{"formula": "Be2SrAs2", "sg": "P-3m1", "xc": "SOGGA", "remark": "doubtful", "mean electronic dielectric constant ε_∞": 11.20, "long-wavelength index of refraction (isotropic average)": 3.347}
{"formula": "HgMgSeTe₃Zn₂", "sg": "#8", "xc": "r2SCAN", "mean electronic dielectric constant ε_∞": 7.572, "long-wavelength index of refraction (isotropic average)": 2.752}
{"formula": "SSb₂Zn", "sg": "#160", "xc": "GAM", "remark": "doubtful", "mean electronic dielectric constant ε_∞": 10.21, "long-wavelength index of refraction (isotropic average)": 3.195}
{"formula": "Be4SO3", "sg": "P-43m", "xc": "PBEsol", "mean electronic dielectric constant ε_∞": 3.936, "long-wavelength index of refraction (isotropic average)": 1.984, "n_e − n_o": 0.000}
{"formula": "CdCu₂S₄Si", "sg": "#121", "xc": "PBEsol", "remark": "doubtful", "mean electronic dielectric constant ε_∞": 7.871, "long-wavelength index of refraction (isotropic average)": 2.806}
{"formula": "Ga₄MgP₄S", "sg": "#160", "xc": "r2SCAN+D3(BJ)-ATM", "mean electronic dielectric constant ε_∞": 8.093, "long-wavelength index of refraction (isotropic average)": 2.845}
{"formula": "Al₃As₄GaMg₄O₄", "sg": "#1", "xc": "HLE16", "mean electronic dielectric constant ε_∞": 5.901, "long-wavelength index of refraction (isotropic average)": 2.429}
{"formula": "LaO₄Y", "sg": "#1", "xc": "PBEsol", "mean electronic dielectric constant ε_∞": 4.375, "long-wavelength index of refraction (isotropic average)": 2.092}
{"formula": "Cd4ZnS4Se", "sg": "R3m", "case": "+3.6% biaxial strain in the (0001) plane", "xc": "PBEsol", "remark": "doubtful", "mean electronic dielectric constant ε_∞": 6.822, "long-wavelength index of refraction (isotropic average)": 2.612}
{"formula": "Al₂Cd₄NO₄P", "sg": "#8", "xc": "r2SCAN", "remark": "doubtful", "mean electronic dielectric constant ε_∞": 5.946, "long-wavelength index of refraction (isotropic average)": 2.438}
{"formula": "Ba2SrWO6", "sg": "C2/m", "xc": "PBEsol", "mean electronic dielectric constant ε_∞": 4.503, "long-wavelength index of refraction (isotropic average)": 2.122}
{"formula": "HRbS", "sg": "#11", "xc": "PBEsol", "mean electronic dielectric constant ε_∞": 2.914, "long-wavelength index of refraction (isotropic average)": 1.707}